r²SCAN run on Sn5Ni2La4 in C2/m, No. 12 (remark: metallic, and in good metals electrons carry most of the heat) finished: ratio of bulk modulus to shear modulus = 1.86, longitudinal sound velocity = 3.99 km/s, shear wave velocity = 2.23 km/s, vm = 2.49 km/s, Debye temperature = 249 K, minimum lattice contribution to the thermal conductivity = 0.53 W m-1 K-1
r²SCAN run on Ru2FeMn in P4/mmm, No. 123 (remark: metallic, and in good metals electrons carry most of the heat) finished: ratio of bulk modulus to shear modulus = 2.13, longitudinal sound velocity = 6.00 km/s, shear wave velocity = 3.22 km/s, vm = 3.60 km/s, Debye temperature = 453 K, minimum lattice contribution to the thermal conductivity = 1.2 W m-1 K-1
r2SCAN+U run on MnHPO3 in P21/c, No. 14 finished: ratio of bulk modulus to shear modulus = 2.23, longitudinal sound velocity = 5.53 km/s, shear wave velocity = 2.93 km/s, vm = 3.28 km/s, Debye temperature = 428 K, minimum lattice contribution to the thermal conductivity = 1.2 W m-1 K-1
r²SCAN run on Zn2CuFe in P4/mmm, No. 123 (remark: metallic, and in good metals electrons carry most of the heat) finished: ratio of bulk modulus to shear modulus = 2.86, longitudinal sound velocity = 4.84 km/s, shear wave velocity = 2.37 km/s, vm = 2.66 km/s, Debye temperature = 341 K, minimum lattice contribution to the thermal conductivity = 0.99 W m-1 K-1
r²SCAN run on CrN in P-6m2, No. 187 (remark: metallic, and in good metals electrons carry most of the heat) finished: ratio of bulk modulus to shear modulus = 1.19, longitudinal sound velocity = 8.67 km/s, shear wave velocity = 5.46 km/s, vm = 6.01 km/s, Debye temperature = 877 K, minimum lattice contribution to the thermal conductivity = 2.6 W m-1 K-1
r2SCAN+U run on V3TiO9 in Cc, No. 9 finished: ratio of bulk modulus to shear modulus = 1.43, longitudinal sound velocity = 5.30 km/s, shear wave velocity = 3.19 km/s, vm = 3.53 km/s, Debye temperature = 422 K, minimum lattice contribution to the thermal conductivity = 1.0 W m-1 K-1
r²SCAN run on α-Ti2Se (remark: metallic, and in good metals electrons carry most of the heat) finished: ratio of bulk modulus to shear modulus = 1.75, longitudinal sound velocity = 6.28 km/s, shear wave velocity = 3.58 km/s, vm = 3.97 km/s, Debye temperature = 467 K, minimum lattice contribution to the thermal conductivity = 1.2 W m-1 K-1
r²SCAN run on MoTi4 in I4/m, No. 87 (remark: metallic, and in good metals electrons carry most of the heat) finished: ratio of bulk modulus to shear modulus = 2.93, longitudinal sound velocity = 5.58 km/s, shear wave velocity = 2.70 km/s, vm = 3.04 km/s, Debye temperature = 352 K, minimum lattice contribution to the thermal conductivity = 0.93 W m-1 K-1 [measured: Ti0.8Mo0.2 (alloy, bcc (β), Im-3m): Debye temperature 305 K (calorimetric, low-temperature specific heat)]
r²SCAN run on Ag4La3Sr in P4/mmm, No. 123 (remark: metallic, and in good metals electrons carry most of the heat) finished: ratio of bulk modulus to shear modulus = 2.58, longitudinal sound velocity = 3.27 km/s, shear wave velocity = 1.65 km/s, vm = 1.85 km/s, Debye temperature = 182 K, minimum lattice contribution to the thermal conductivity = 0.40 W m-1 K-1
r2SCAN+rVV10 run on SnAuSb2 in Cmmm, No. 65 (remark: metallic, and in good metals electrons carry most of the heat) finished: ratio of bulk modulus to shear modulus = 2.89, longitudinal sound velocity = 3.38 km/s, shear wave velocity = 1.64 km/s, vm = 1.85 km/s, Debye temperature = 187 K, minimum lattice contribution to the thermal conductivity = 0.43 W m-1 K-1
r²SCAN run on Al2GaPt4Y in R-3m, No. 166 (remark: metallic, and in good metals electrons carry most of the heat) finished: ratio of bulk modulus to shear modulus = 2.33, longitudinal sound velocity = 4.38 km/s, shear wave velocity = 2.29 km/s, vm = 2.56 km/s, Debye temperature = 297 K, minimum lattice contribution to the thermal conductivity = 0.76 W m-1 K-1
r2SCAN+U run on NiBa4O6 in R-3c, No. 167 finished: ratio of bulk modulus to shear modulus = 2.02, longitudinal sound velocity = 4.62 km/s, shear wave velocity = 2.52 km/s, vm = 2.82 km/s, Debye temperature = 327 K, minimum lattice contribution to the thermal conductivity = 0.82 W m-1 K-1
r²SCAN run on Mo2NbTa8 in C2/m, No. 12 (remark: metallic, and in good metals electrons carry most of the heat) finished: ratio of bulk modulus to shear modulus = 3.11, longitudinal sound velocity = 4.49 km/s, shear wave velocity = 2.13 km/s, vm = 2.40 km/s, Debye temperature = 275 K, minimum lattice contribution to the thermal conductivity = 0.72 W m-1 K-1
r2SCAN+U run on SnMnSr4O8 in P4/mmm, No. 123 finished: ratio of bulk modulus to shear modulus = 1.69, longitudinal sound velocity = 6.49 km/s, shear wave velocity = 3.73 km/s, vm = 4.15 km/s, Debye temperature = 514 K, minimum lattice contribution to the thermal conductivity = 1.3 W m-1 K-1
r2SCAN+rVV10 run on NH4B6PO10(OH)4·H2O in P-1, No. 2 finished: ratio of bulk modulus to shear modulus = 1.62, longitudinal sound velocity = 4.97 km/s, shear wave velocity = 2.90 km/s, vm = 3.21 km/s, Debye temperature = 458 K, minimum lattice contribution to the thermal conductivity = 1.4 W m-1 K-1
r²SCAN run on ZnNiSi in P4/nmm, No. 129 (remark: metallic, and in good metals electrons carry most of the heat) finished: ratio of bulk modulus to shear modulus = 2.71, longitudinal sound velocity = 5.49 km/s, shear wave velocity = 2.73 km/s, vm = 3.07 km/s, Debye temperature = 387 K, minimum lattice contribution to the thermal conductivity = 1.1 W m-1 K-1
r²SCAN run on NbTiLaO6 in C2, No. 5 finished: ratio of bulk modulus to shear modulus = 2.32, longitudinal sound velocity = 6.17 km/s, shear wave velocity = 3.23 km/s, vm = 3.61 km/s, Debye temperature = 455 K, minimum lattice contribution to the thermal conductivity = 1.3 W m-1 K-1
r2SCAN+rVV10 run on PbCs4Cl6 in R-3c, No. 167 finished: ratio of bulk modulus to shear modulus = 1.87, longitudinal sound velocity = 2.69 km/s, shear wave velocity = 1.50 km/s, vm = 1.67 km/s, Debye temperature = 150 K, minimum lattice contribution to the thermal conductivity = 0.29 W m-1 K-1
r²SCAN run on WRuB in Pnma (remark: metallic, and in good metals electrons carry most of the heat) finished: ratio of bulk modulus to shear modulus = 1.93, longitudinal sound velocity = 6.32 km/s, shear wave velocity = 3.50 km/s, vm = 3.90 km/s, Debye temperature = 512 K, minimum lattice contribution to the thermal conductivity = 1.4 W m-1 K-1
r2SCAN+rVV10 run on TaTlSe3 in Pnma, No. 62 finished: ratio of bulk modulus to shear modulus = 2.08, longitudinal sound velocity = 2.70 km/s, shear wave velocity = 1.46 km/s, vm = 1.63 km/s, Debye temperature = 164 K, minimum lattice contribution to the thermal conductivity = 0.36 W m-1 K-1
r²SCAN run on Cu3Zr3O in Fd-3m, No. 227 (remark: metallic, and in good metals electrons carry most of the heat) finished: ratio of bulk modulus to shear modulus = 2.28, longitudinal sound velocity = 5.65 km/s, shear wave velocity = 2.97 km/s, vm = 3.32 km/s, Debye temperature = 403 K, minimum lattice contribution to the thermal conductivity = 1.1 W m-1 K-1
r²SCAN run on Cr2ScRbO8 in P-3m1, No. 164 finished: ratio of bulk modulus to shear modulus = 1.62, longitudinal sound velocity = 4.58 km/s, shear wave velocity = 2.67 km/s, vm = 2.96 km/s, Debye temperature = 342 K, minimum lattice contribution to the thermal conductivity = 0.83 W m-1 K-1
r2SCAN+U run on MnMg5O6 in C2/m, No. 12 finished: ratio of bulk modulus to shear modulus = 1.39, longitudinal sound velocity = 9.08 km/s, shear wave velocity = 5.50 km/s, vm = 6.08 km/s, Debye temperature = 852 K, minimum lattice contribution to the thermal conductivity = 2.5 W m-1 K-1
r2SCAN+rVV10 run on AlCdCuTe3 in Cm, No. 8 finished: ratio of bulk modulus to shear modulus = 2.48, longitudinal sound velocity = 3.81 km/s, shear wave velocity = 1.95 km/s, vm = 2.19 km/s, Debye temperature = 211 K, minimum lattice contribution to the thermal conductivity = 0.45 W m-1 K-1